{"compound": "orthorhombic Ca₂MgO₃", "space_group": "Immm", "method": "vdW-DF-cx", "unit cell volume (12 atoms) [Å³]": 149.7}
{"compound": "Mn2Fe4Al3In3", "space_group": "I4/mmm", "method": "MACE-MPA-0 (machine-learned potential)", "remark": "doubtful: it relaxed to a cell whose proportions differ from the given one's by over 8%", "unit cell volume [Å³]": 353.2, "number of formula units Z": 2}
{"compound": "CsLi2Cl3", "space_group": "P-4m2", "method": "r2SCAN", "unit cell volume [Å³]": 151.9, "number of formula units Z": 1}
{"compound": "monoclinic CsC₂N₅", "space_group": "C2/c", "method": "r2SCAN", "unit cell volume [Å³]": 554.4, "number of atoms in the cell": 32, "volume per atom [Å³]": 17.32}
{"compound": "tetragonal CoNi₃Si₈", "space_group": "P4/mmm", "method": "PET-OMat-S (machine-learned potential)", "unit cell volume (Z = 1) [Å³]": 157.3, "volume per atom [Å³]": 13.11}
{"compound": "orthorhombic HgCdSe₂", "space_group": "Pmn2₁", "method": "r2SCAN+rVV10", "unit cell volume [Å³]": 229.7, "number of formula units Z": 2, "volume per atom [Å³]": 28.71}
{"compound": "1T-HfS2", "space_group": "P-3m1", "method": "MACE-MPA-0+D3(BJ) (machine-learned potential)", "unit cell volume [Å³]": 64.77, "number of formula units Z": 1}
{"compound": "monoclinic SnHfS₂Te₂", "space_group": "Pm", "method": "optB88-vdW", "unit cell volume [Å³]": 174.5, "number of formula units Z": 1}
{"compound": "KGa2F7", "space_group": "Cmmm", "method": "PET-MAD-S 1.6 (machine-learned potential)", "unit cell volume [Å³]": 242.2, "number of atoms in the cell": 20, "volume per atom [Å³]": 12.11}
{"compound": "orthorhombic Ge₂Sn₃", "space_group": "Imma", "method": "GFN1-xTB (tight binding)", "unit cell volume [Å³]": 587.0, "number of formula units Z": 4}
{"compound": "monoclinic Ta₅VC₆", "space_group": "C2/m", "method": "r2SCAN", "unit cell volume [Å³]": 260.6, "number of atoms in the cell": 24, "volume per atom [Å³]": 10.86}
{"compound": "tetragonal Sr₄PdO₅", "space_group": "I4/m", "method": "r2SCAN", "unit cell volume (20 atoms) [Å³]": 317.6}
{"compound": "monoclinic SrZnSb₂", "space_group": "P2₁/m", "method": "r2SCAN+rVV10", "unit cell volume [Å³]": 220.6, "number of formula units Z": 2}
{"compound": "cubic SiC₂N₄", "space_group": "Pn-3m", "method": "r2SCAN", "unit cell volume [Å³]": 293.1, "number of formula units Z": 2}
{"compound": "tetragonal La₂CdH₂", "space_group": "I4/mmm", "method": "rev-vdW-DF2", "unit cell volume [Å³]": 208.5, "number of formula units Z": 2}
{"compound": "monoclinic Ba₂LiMgAu₄Zn₄", "space_group": "C2/m", "method": "PET-OMat-S (machine-learned potential)", "unit cell volume (24 atoms) [Å³]": 552.3}
{"compound": "rhombohedral Co₄Cu", "space_group": "R-3m", "method": "MEAM (force field)", "unit cell volume (hexagonal axes) [Å³]": 168.9, "number of formula units Z": 3}
{"compound": "monoclinic SnGe₂O₆", "space_group": "C2/c", "method": "r2SCAN", "unit cell volume [Å³]": 478.1, "number of formula units Z": 4}
{"compound": "O1-NiO₂", "space_group": "P-3m1", "method": "r2SCAN+rVV10", "unit cell volume [Å³]": 28.85, "number of atoms in the cell": 3, "volume per atom [Å³]": 9.615}
{"compound": "orthorhombic Cu₅Si₃", "space_group": "Pbam", "method": "r2SCAN", "unit cell volume (16 atoms) [Å³]": 193.3}
{"compound": "tetragonal Y₂CoRhC", "space_group": "P4/mmm", "method": "r2SCAN", "unit cell volume [Å³]": 87.05, "number of atoms in the cell": 5}
{"compound": "orthorhombic BiSbV₂O₈", "space_group": "Pnc2", "method": "PBEsol", "unit cell volume [Å³]": 313.7, "number of formula units Z": 2}
{"compound": "hexagonal Cs₃Sb", "space_group": "P6₃/m", "method": "r2SCAN+rVV10", "unit cell volume (8 atoms) [Å³]": 467.1}
{"compound": "Au3Sb2F18", "space_group": "P21/c", "method": "r2SCAN+rVV10", "unit cell volume [Å³]": 640.3, "number of formula units Z": 2}